Simulation summary

r²SCAN run on CuAg (space group P6̄m2) (remark: without LO-TO splitting) finished: highest-frequency Γ mode without LO–TO splitting = 207 1/cm
r2SCAN+rVV10 run on TiNiBi (space group Pmma) finished: volume = 20.0 A^3/atom
HSE run on cobaltarthurite (CoFe₂(AsO₄)₂(OH)₂·4H₂O) finished: largest unsigned sphere-projected magnetic moment among iron sites = 4.06 μ_B, largest unsigned sphere-projected magnetic moment among cobalt sites = 2.63 μ_B
r²SCAN run on Nb2RhSi2 (space group C2/m) finished: resistivity–mean free path product along the worst axis = 31.9 ×10⁻¹⁶ Ω m²
r2SCAN+rVV10 run on ottemannite Sn₂S₃(001) slab, S-terminated, with Sn beneath finished: isotropic part of the surface stress tensor (positive for tension) = 0.2 N/m
r²SCAN run on Be₇GeN₆ (space group C222) finished: modulus of rigidity (G) = 200 GPa, Young's modulus E = 460 GPa
r2SCAN+rVV10 run on Fr₄CrPo₄ (space group I4̄2m) finished: principal EFG component V_zz at the Fr site = 10.5 ×10²¹ V/m², EFG asymmetry parameter η at the Fr site = 0.26, principal EFG component V_zz at the Cr site = -0.197 ×10²¹ V/m², EFG asymmetry parameter η at the Cr site = 0.02, abs(C_Q) for Cr = 0.716 MHz, frequency of the uppermost Cr NQR line = 0.358 MHz
r²SCAN run on Ca2AgIn (space group P4/mmm) finished: mean ε2 over 800–2500 nm (interband only, no Drude term) = 16
r²SCAN run on Na₅Tm₄Si₄O₁₆F (space group I4̄) (remark: 4f levels left out) finished: energy above hull (E_hull) = 7 meV atom⁻¹, ρ = 5.62 g cm⁻³
r²SCAN run on Ca2IrPt3Sn4 (space group P-4m2) finished: volume = 21.8 A^3/atom
r2SCAN+rVV10 run on C₁₇H₁₈N₂OS (space group P1̄) finished: avg. Bader charge (C) = 0.13 e, avg. Bader charge (H) = 0.09 e, avg. Bader charge (O) = -1.21 e, avg. Bader charge (N) = -1.32 e, avg. Bader charge (S) = -0.01 e
GGA-PBEsol run on Ti₃Cu₂Al₃ (space group P3m1) finished: lowest optical phonon frequency at Γ (imaginary shown as negative) = 98.67 1/cm